DFT results

Task: estimate the r2SCAN meta-GGA result for Sr2Rh3O8 (space group C2/m).
Answer: average electron effective mass 5.40 m₀

Task: estimate the r2SCAN+rVV10 result for C16H16Se2 (space group P2_1/c, monoclinic).
Answer: average electron effective mass 3.00 m₀

Task: estimate the GGA-PBEsol result for C8PbSi7 (space group F-43m, cubic).
Answer: average electron effective mass 0.52 m₀

Task: estimate the r2SCAN+rVV10 result for C9H20Cl4N4O2Si (space group P21).
Answer: average electron effective mass 4.50 m₀

Q: What does r2SCAN+rVV10 give for ordered NaSn0.5Si0.5S2 (space group Pmn2_1, orthorhombic)?
A: The average electron effective mass is 0.53 m₀.

Q: What does DFT-LDA give for C10H10Cl4N2Pt (space group C2/m) (at 1.5 GPa)?
A: The average electron effective mass is 2.40 m₀.

Q: What does r2SCAN+rVV10 give for C24H34N4O6 (space group P-1, triclinic)?
A: The average electron effective mass is 3.20 m₀.

Q: What does r2SCAN meta-GGA give for GdH3 (space group P-3c1, trigonal)?
A: The average electron effective mass is 0.49 m₀.

Q: What does TPSS give for Al2Ga2NP3 (space group Cm, monoclinic) (+2% biaxial (100) strain at constant perpendicular cell length) (remark: doubtful)?
A: The average electron effective mass is 0.19 m₀.

Q: What does r2SCAN+rVV10 give for Br9CaPb2Rb3 (space group P-3m1, trigonal)?
A: The average electron effective mass is 0.54 m₀.

Task: estimate the GGA-PBEsol result for ordered Cs0.5Rb0.5CN (space group Pm, monoclinic) (1/1 SL).
Answer: average electron effective mass 0.76 m₀

Task: estimate the r2SCAN meta-GGA result for As2BrCa4H (space group R-3m, rhombohedral).
Answer: average electron effective mass 0.62 m₀

Q: What does r2SCAN+rVV10 give for Br4Ru (space group P2/m, monoclinic)?
A: The average electron effective mass is 6.80 m₀.

Q: What does vdW-DF3-opt1 give for FInO3Sr2 (space group P4/nmm, tetragonal)?
A: The average electron effective mass is 0.35 m₀.

Q: What does r2SCAN meta-GGA give for Dy3Na4S8Sm (space group R-3m, rhombohedral)?
A: The average electron effective mass is 0.59 m₀.

Task: estimate the r2SCAN+rVV10 result for C7H6FNO (space group P2_1/c, monoclinic).
Answer: average electron effective mass 2.80 m₀